Computed values

orthorhombic Cs3 Na1 Si4 [#63] was studied in r2SCAN shifted to the HSE06 gap, where its calculated absorption onset relative to the band gap equals 0.29 eV, its energy at which direct absorption first reaches 10 per micrometre equals 2.47 eV, its α_dir(589 nm) equals 0.91 per μm and its ideal solar cell efficiency η (thickness L = 0.5 μm, direct absorption) equals 17.0 %.
Cu2MgSiTeSe3 [Cm] was studied in r2SCAN shifted to the HSE06 gap, where its calculated absorption onset relative to the band gap equals 0.15 eV, its energy at which direct absorption first reaches 10 per micrometre equals 2.76 eV, its α_dir(589 nm) equals 2.6 per μm and its ideal solar cell efficiency η (thickness L = 0.5 μm, direct absorption) equals 22.8 %.
Within r2SCAN+U+rVV10 shifted to the HSE06 gap, KTiCl4 [C2/c] is found to have a calculated absorption onset relative to the band gap of 0.38 eV, an energy at which direct absorption first reaches 10 per micrometre of 4.71 eV, an α_dir(589 nm) of 0.00 per μm and an ideal solar cell efficiency η (thickness L = 0.5 μm, direct absorption) of 3.1 %.
Within r2SCAN+U+rVV10 shifted to the HSE06 gap, triclinic Br8 Cs1 Mn2 Pd1 [#2] is found to have a calculated absorption onset relative to the band gap of 0.07 eV, an energy at which direct absorption first reaches 10 per micrometre of 1.81 eV, an α_dir(589 nm) of 18 per μm and an ideal solar cell efficiency η (thickness L = 0.5 μm, direct absorption) of 30.9 %.
Within r2SCAN+rVV10 shifted to the HSE06 gap, monoclinic C16H18Br2N2Zn [#11] is found to have a calculated absorption onset relative to the band gap of 0.38 eV, an energy at which direct absorption first reaches 10 per micrometre of 3.18 eV, an α_dir(589 nm) of 0.00 per μm and an ideal solar cell efficiency η (thickness L = 0.5 μm, direct absorption) of 4.6 %.
CsKPdBr4 [Pmmm] was studied in r2SCAN+rVV10 shifted to the HSE06 gap, where its calculated absorption onset relative to the band gap equals 0.94 eV, its energy at which direct absorption first reaches 10 per micrometre equals 3.84 eV, its α_dir(589 nm) equals 0.00 per μm and its ideal solar cell efficiency η (thickness L = 0.5 μm, direct absorption) equals 1.4 %.
hexagonal Bi2Ge2Te5 [#164] was studied in r2SCAN+rVV10 shifted to the HSE06 gap, where its calculated absorption onset relative to the band gap equals 0.09 eV, its energy at which direct absorption first reaches 10 per micrometre equals 1.34 eV, its α_dir(589 nm) equals 130 per μm and its ideal solar cell efficiency η (thickness L = 0.5 μm, direct absorption) equals 28.5 %.
orthorhombic perovskite BaPbO3 was studied in r2SCAN shifted to the HSE06 gap, where its calculated absorption onset relative to the band gap equals 0.55 eV, its energy at which direct absorption first reaches 10 per micrometre equals 1.49 eV, its α_dir(589 nm) equals 13 per μm and its ideal solar cell efficiency η (thickness L = 0.5 μm, direct absorption) equals 10.1 %.
Within r2SCAN+rVV10 shifted to the HSE06 gap, rhombohedral As1 Cs1 Pb1 [#160] is found to have a calculated absorption onset relative to the band gap of 0.19 eV, an energy at which direct absorption first reaches 10 per micrometre of 1.67 eV, an α_dir(589 nm) of 18 per μm and an ideal solar cell efficiency η (thickness L = 0.5 μm, direct absorption) of 21.9 %.
Within r2SCAN+rVV10 shifted to the HSE06 gap, monoclinic Bi1 P1 Sb2 Sr6 [#14] is found to have a calculated absorption onset relative to the band gap of 0.20 eV, an energy at which direct absorption first reaches 10 per micrometre of 1.91 eV, an α_dir(589 nm) of 16 per μm and an ideal solar cell efficiency η (thickness L = 0.5 μm, direct absorption) of 27.5 %.
Within r2SCAN shifted to the HSE06 gap, trigonal I1 Ir1 O6 Sr1 [#149] is found to have a calculated absorption onset relative to the band gap of 0.32 eV, an energy at which direct absorption first reaches 10 per micrometre of 2.63 eV, an α_dir(589 nm) of 0.00 per μm and an ideal solar cell efficiency η (thickness L = 0.5 μm, direct absorption) of 9.2 %.
Within r2SCAN shifted to the HSE06 gap, tetragonal P2 Ra1 Zn2 [#139] is found to have a calculated absorption onset relative to the band gap of 0.51 eV, an energy at which direct absorption first reaches 10 per micrometre of 2.77 eV, an α_dir(589 nm) of 2.6 per μm and an ideal solar cell efficiency η (thickness L = 0.5 μm, direct absorption) of 13.7 %.
Within r2SCAN shifted to the HSE06 gap, Rb2CuF6 [I4/mmm] is found to have a calculated absorption onset relative to the band gap of 0.04 eV, an energy at which direct absorption first reaches 10 per micrometre of 2.12 eV, an α_dir(589 nm) of 8.0 per μm and an ideal solar cell efficiency η (thickness L = 0.5 μm, direct absorption) of 10.1 %.
tetragonal Cu1 In2 Li1 S4 [#82] was studied in r2SCAN shifted to the HSE06 gap, where its calculated absorption onset relative to the band gap equals 0.02 eV, its energy at which direct absorption first reaches 10 per micrometre equals 3.09 eV, its α_dir(589 nm) equals 2.8 per μm and its ideal solar cell efficiency η (thickness L = 0.5 μm, direct absorption) equals 21.9 %.
hexagonal As1 Ca1 [#189] was studied in r2SCAN+rVV10 shifted to the HSE06 gap, where its calculated absorption onset relative to the band gap equals 1.59 eV, its energy at which direct absorption first reaches 10 per micrometre equals 2.38 eV and its ideal solar cell efficiency η (thickness L = 0.5 μm, direct absorption) equals 1.8 %.
rhombohedral Ag1 S2 Sc1 [#160] was studied in r2SCAN shifted to the HSE06 gap, where its calculated absorption onset relative to the band gap equals 0.94 eV, its energy at which direct absorption first reaches 10 per micrometre equals 3.23 eV, its α_dir(589 nm) equals 0.00 per μm and its ideal solar cell efficiency η (thickness L = 0.5 μm, direct absorption) equals 2.1 %.
hexagonal Ga2 P2 Sr1 [#194] was studied in r2SCAN shifted to the HSE06 gap, where its calculated absorption onset relative to the band gap equals 0.79 eV, its energy at which direct absorption first reaches 10 per micrometre equals 2.56 eV, its α_dir(589 nm) equals 3.2 per μm and its ideal solar cell efficiency η (thickness L = 0.5 μm, direct absorption) equals 10.7 %.
Within r2SCAN+rVV10 shifted to the HSE06 gap, Fr4US5 [I4] is found to have a calculated absorption onset relative to the band gap of 0.25 eV, an energy at which direct absorption first reaches 10 per micrometre of 2.51 eV, an α_dir(589 nm) of 0.00 per μm and an ideal solar cell efficiency η (thickness L = 0.5 μm, direct absorption) of 10.3 %.
Within r2SCAN shifted to the HSE06 gap, monoclinic P5 Pu1 [#11] is found to have a calculated absorption onset relative to the band gap of 0.77 eV, an energy at which direct absorption first reaches 10 per micrometre of 1.56 eV, an α_dir(589 nm) of 22 per μm and an ideal solar cell efficiency η (thickness L = 0.5 μm, direct absorption) of 8.2 %.
Within r2SCAN+rVV10 shifted to the HSE06 gap, monoclinic Ag1 Ga5 Te8 [#5] is found to have a calculated absorption onset relative to the band gap of 0.82 eV, an energy at which direct absorption first reaches 10 per micrometre of 2.10 eV, an α_dir(589 nm) of 10 per μm and an ideal solar cell efficiency η (thickness L = 0.5 μm, direct absorption) of 15.2 %.
Within r2SCAN+U shifted to the HSE06 gap, monoclinic Ca1 Fe1 La2 O6 [#12] is found to have a calculated absorption onset relative to the band gap of 0.20 eV, an energy at which direct absorption first reaches 10 per micrometre of 3.04 eV, an α_dir(589 nm) of 0.00 per μm and an ideal solar cell efficiency η (thickness L = 0.5 μm, direct absorption) of 11.7 %.
Within r2SCAN shifted to the HSE06 gap, Ag2GeTeO6 [P-31c] is found to have a calculated absorption onset relative to the band gap of 0.81 eV, an energy at which direct absorption first reaches 10 per micrometre of 4.11 eV, an α_dir(589 nm) of 0.35 per μm and an ideal solar cell efficiency η (thickness L = 0.5 μm, direct absorption) of 12.9 %.
monoclinic Ge1 La2 O8 Ru1 [#5] was studied in r2SCAN shifted to the HSE06 gap, where its calculated absorption onset relative to the band gap equals 0.08 eV, its energy at which direct absorption first reaches 10 per micrometre equals 2.28 eV, its α_dir(589 nm) equals 1.1 per μm and its ideal solar cell efficiency η (thickness L = 0.5 μm, direct absorption) equals 17.8 %.
tetragonal Bi2 Fe1 Hf2 Ni1 [#122] was studied in r2SCAN shifted to the HSE06 gap, where its calculated absorption onset relative to the band gap equals 0.58 eV, its energy at which direct absorption first reaches 10 per micrometre equals 1.67 eV, its α_dir(589 nm) equals 47 per μm and its ideal solar cell efficiency η (thickness L = 0.5 μm, direct absorption) equals 17.6 %.
orthorhombic Ca2CmO4 [#55] was studied in r2SCAN shifted to the HSE06 gap, where its calculated absorption onset relative to the band gap equals 0.14 eV, its energy at which direct absorption first reaches 10 per micrometre equals 2.28 eV, its α_dir(589 nm) equals 7.7 per μm and its ideal solar cell efficiency η (thickness L = 0.5 μm, direct absorption) equals 21.7 %.
tetragonal K2 S11 Sn2 Y4 [#130] was studied in r2SCAN+rVV10 shifted to the HSE06 gap, where its calculated absorption onset relative to the band gap equals 0.84 eV, its energy at which direct absorption first reaches 10 per micrometre equals 3.53 eV, its α_dir(589 nm) equals 0.00 per μm and its ideal solar cell efficiency η (thickness L = 0.5 μm, direct absorption) equals 3.6 %.
Within r2SCAN+rVV10 shifted to the HSE06 gap, triclinic Cl2 F6 O2 Sb1 [#2] is found to have a calculated absorption onset relative to the band gap of 0.06 eV, an energy at which direct absorption first reaches 10 per micrometre of 3.04 eV, an α_dir(589 nm) of 0.26 per μm and an ideal solar cell efficiency η (thickness L = 0.5 μm, direct absorption) of 6.8 %.
Within r2SCAN+U+rVV10 shifted to the HSE06 gap, KLiMnBr6 [P312] is found to have a calculated absorption onset relative to the band gap of 0.19 eV, an energy at which direct absorption first reaches 10 per micrometre of 1.55 eV, an α_dir(589 nm) of 20 per μm and an ideal solar cell efficiency η (thickness L = 0.5 μm, direct absorption) of 27.3 %.
Within r2SCAN shifted to the HSE06 gap, triclinic O8 Pa1 Pu2 [#1] is found to have a calculated absorption onset relative to the band gap of 0.15 eV, an energy at which direct absorption first reaches 10 per micrometre of 3.67 eV, an α_dir(589 nm) of 0.00 per μm and an ideal solar cell efficiency η (thickness L = 0.5 μm, direct absorption) of 11.7 %.
Within r2SCAN shifted to the HSE06 gap, tetragonal Fe1 Li6 N4 [#137] is found to have a calculated absorption onset relative to the band gap of 0.74 eV, an energy at which direct absorption first reaches 10 per micrometre of 2.60 eV, an α_dir(589 nm) of 0.00 per μm and an ideal solar cell efficiency η (thickness L = 0.5 μm, direct absorption) of 8.7 %.
guanajuatite (Bi2Se3) was studied in r2SCAN+rVV10 shifted to the HSE06 gap, where its calculated absorption onset relative to the band gap equals 0.10 eV, its energy at which direct absorption first reaches 10 per micrometre equals 1.94 eV, its α_dir(589 nm) equals 23 per μm and its ideal solar cell efficiency η (thickness L = 0.5 μm, direct absorption) equals 28.2 %.
Within r2SCAN shifted to the HSE06 gap, GdRhO3 [Pnma] is found to have a calculated absorption onset relative to the band gap of 0.24 eV, an energy at which direct absorption first reaches 10 per micrometre of 3.00 eV, an α_dir(589 nm) of 0.00 per μm and an ideal solar cell efficiency η (thickness L = 0.5 μm, direct absorption) of 8.2 %.